Calculations on trigonal KEuPt2As2 [P-3m1] with DFT-PBE (remark: another spin order may be lower) yield a total magnetic moment per formula unit of 6.91 μB.
With DFT-PBE, we obtain for h-LuFeO3 [P63cm] (remark: other calculations of this phase find no net moment) a magnetic moment of 4.17 μB/formula unit.
With rVV10, we obtain for monoclinic SbVS4 [C2/m] a magnetic moment of 0.29 μB per formula unit.
With DFT-r2SCAN, we obtain for cubic U3Fe6Ge2 [Im-3m] a magnetic moment of 4.68 μB/formula unit.
With DFT-r2SCAN, we obtain for tetragonal BiScO4 [I41md] a net moment of 0.00 μB/formula unit.
With DFT-r2SCAN, we obtain for hexagonal BaVS3 [P63/mmc] a net moment per formula unit of 1.0 μB.
With r²SCAN+rVV10, we obtain for Sc3Ir2 [P-3m1] a magnetic moment per formula unit of 0.00 μB.
Calculations on trigonal thallous sulfide (Tl2S) [P-3m1] with vdW-DF-cx yield a net magnetic moment per formula unit of 0.00 μB.
With r²SCAN+rVV10, we obtain for monoclinic Sc4SeS4 [Cm] a magnetic moment of 0.00 μB per formula unit.
Calculations on AsCl9 [C2/c] with r²SCAN+D4 yield a magnetic moment of 0.00 μB/formula unit.
Calculations on tetradymite-type Bi2Te2Se [R-3m] with r²SCAN+D4 yield a magnetic moment of 0.00 μB/formula unit.
With r²SCAN+rVV10, we obtain for monoclinic Y2PtP2S [Cm] a net moment of 0.00 μB/formula unit.
With DFT-r2SCAN, we obtain for MgCoRh2 [Fm-3m] a magnetic moment of 3.8 μB per formula unit.
With DFT-r2SCAN, we obtain for triclinic Lu12CoTa3O28 [P1] (remark: the magnetic order is undecided) a total magnetic moment of 0.00 μB/formula unit.
With r²SCAN+rVV10, we obtain for Ca2P2Se6 [P21/c] a total magnetic moment of 0.00 μB/formula unit.
With r²SCAN+U, we obtain for tetragonal Sr3Ca5Mn8O24 [P4/mmm] a net moment of 0.00 μB/formula unit.
Calculations on monoclinic ZrTa5C5 [C2/m] with DFT-r2SCAN yield a net magnetic moment of 0.00 μB per formula unit.
With DFT-HSE06, we obtain for tetragonal MgCdSnGeP4 [I-4] a total magnetic moment per formula unit of 0.00 μB.
With r²SCAN+rVV10, we obtain for tetragonal NaTl2NbTe4 [I-42m] a magnetic moment of 0.00 μB/formula unit.
With DFT-r2SCAN, we obtain for orthorhombic Ti3Sn7O20 [Cmmm] a magnetic moment of 0.00 μB per formula unit.
With DFT-r2SCAN, we obtain for orthorhombic Mn2FeGe [Cmcm] a total magnetic moment per formula unit of 8.51 μB.
With DFT-r2SCAN, we obtain for trigonal WPdP8 [P-31c] a total magnetic moment of 0.00 μB per formula unit.
Calculations on HfRuCo4 [F-43m] with DFT-PBEsol yield a net magnetic moment of 6.29 μB per formula unit.
Calculations on SrLaFeN2 [P4/nmm] with DFT-r2SCAN yield a total magnetic moment of 0.00 μB per formula unit.
Calculations on tetragonal LiIn2GaSb2Te2 [P-4m2] with r²SCAN+rVV10 yield a magnetic moment per formula unit of 0.00 μB.
Calculations on monoclinic Ca2Zr3O8 [C2/m] with DFT-r2SCAN yield a total magnetic moment of 0.00 μB per formula unit.
With DFT-r2SCAN, we obtain for triclinic BaSi7P10 [P1] a magnetic moment of 0.00 μB per formula unit.
Calculations on orthorhombic Mn2CrS3 [Ibam] with DFT-r2SCAN yield a net magnetic moment per formula unit of 0.00 μB.
Calculations on zircon-type uranium orthosilicate with DFT-r2SCAN yield a total magnetic moment of 0.00 μB per formula unit.
With DFT-r2SCAN, we obtain for C15 CeOs2 a magnetic moment of 0.00 μB per formula unit.
Calculations on Gd12BiNb3O28 [C2/m] with DFT-r2SCAN (remark: the magnetic order is undecided) yield a net magnetic moment per formula unit of 28.00 μB.
With r²SCAN+U, we obtain for monoclinic MoTeO6 [P21/c] a total magnetic moment per formula unit of 0.00 μB.